DFT (r2SCAN) predicts that NbPt$_2$Zn (P4/mmm) has a real part ε$_1$ of the complex permittivity for 633 nm light of -1.1 and an ε$_2$ at 633 nm of 24.
DFT (r2SCAN) gives LaRh$_2$B$_2$N (I4/mmm) a real part ε$_1$ of the complex permittivity for 633 nm light of 12 and an ε$_2$ at 633 nm of 17.
DFT (r2SCAN) gives Mg$_8$PdCu$_2$ (C2/m) a real part ε$_1$ of the complex permittivity for 633 nm light of -23 and an ε$_2$ at 633 nm of 19.
DFT (r2SCAN) gives ErAu$_2$ (I4/mmm) a real part ε$_1$ of the complex permittivity for 633 nm light of 3.8 and an ε$_2$ at 633 nm of 25.